Computed values

According to optB86b-vdW, triclinic C20H13Br2Sb (#2) (remark: doubtful) has an average electron effective mass of 4.50 m_0.

According to r2SCAN+rVV10, monoclinic UAg2Ca2S6 (#12) has an average electron effective mass of 42.00 m_0.

At the DFT (r2SCAN) level, monoclinic ZnCuSi2O6 (#15) shows an average electron effective mass of 15.00 m_0.

According to r2SCAN+rVV10, triclinic C13H9AuCl3N (#2) has an average electron effective mass of 1.20 m_0.

At the MS2 level, trigonal GaB2NP2 (#156) shows an average electron effective mass of 0.25 m_0.

According to HSE06 with spin-orbit coupling where it matters, over all directions, tetragonal Ga2GeTe (#122) has an average electron effective mass of 0.07 m_0.

At the SCAN+rVV10 level, monoclinic GaB3PAs3 (#8) shows an average electron effective mass of 0.30 m_0.

At the DFT (r2SCAN) level, huntite-type yttrium gallium borate shows an average electron effective mass of 0.61 m_0.

According to r2SCAN+U, tetragonal YFeAs2O8 (#119) has an average electron effective mass of 27.00 m_0.

At the DFT (PBEsol) level, hexagonal GaIn2AlO6 (#187) shows an average electron effective mass of 0.23 m_0.

According to r2SCAN+rVV10, monoclinic Ga2Na2Te3S (#5) has an average electron effective mass of 0.27 m_0.

At the DFT-LDA level, monoclinic BiLaRb2Te2S2 (#10) shows an average electron effective mass of 0.22 m_0.

At the DFT (r2SCAN) level, trigonal AcOHS (#156) shows an average electron effective mass of 0.44 m_0.

At the DFT (r2SCAN) level, Mg2Se3O8 (C2/c) shows an average electron effective mass of 1.40 m_0.

According to r2SCAN+rVV10, monoclinic C15H20Cl2NRh (#11) has an average electron effective mass of 4.10 m_0.

According to DFT-LDA, cubic BaRbP (#216) has an average electron effective mass of 0.25 m_0.

At the hybrid DFT (HSE06) level, Ba2PdO2F2 (I4/mmm) shows an average electron effective mass of 0.22 m_0.

At the r2SCAN+U+rVV10 level, monoclinic VAgK2Cl6 (#12) shows an average electron effective mass of 7.90 m_0.

According to DFT (r2SCAN), monoclinic CoLi2GeS4 (#7) has an average electron effective mass of 2.90 m_0.

According to DFT (PBEsol), rhombohedral Ca3SO6 (#148) (on the lattice of Ca3SeO6) has an average electron effective mass of 0.54 m_0.

At the r2SCAN+rVV10 level, monoclinic Sn2MgK2S6 (#12) shows an average electron effective mass of 0.77 m_0.

At the r2SCAN+rVV10 level, triclinic C13H12ClNO3S (#2) shows an average electron effective mass of 15.00 m_0.

At the r2SCAN+rVV10 level, monoclinic Zr6BeK3Cl15 (#15) shows an average electron effective mass of 15.00 m_0.

At the DFT (r2SCAN) level, trigonal CdLiKS2 (#156) shows an average electron effective mass of 0.26 m_0.

At the r2SCAN+D3(BJ) level, CdI2-type SiS2 (P-3m1) (+4.5% shear strain between [0001] and [11-20]) (remark: doubtful) shows an average electron effective mass of 0.40 m_0.

At the r2SCAN+U level, Bi2ZnCoO6 (R3) shows an average electron effective mass of 1.30 m_0.

According to HSE06+D3(BJ), In4Se3S (Pm) has an average electron effective mass of 0.13 m_0.

According to r2SCAN+rVV10, triclinic C26H32Cl2MnN4O2 (#2) has an average electron effective mass of 5.40 m_0.

At the r2SCAN+rVV10 level, 2H-chromium diselenide shows an average electron effective mass of 1.50 m_0.

At the HSE06 with spin-orbit coupling where it matters, over all directions level, tetragonal ordered Mg0.5Zn0.5Se (#122) shows an average electron effective mass of 0.18 m_0.

According to r2SCAN+U+rVV10, trigonal NiMgCs2Cl6 (#164) has an average electron effective mass of 16.00 m_0.

According to DFT (r2SCAN), trigonal CdCuLiF6 (#163) has an average electron effective mass of 36.00 m_0.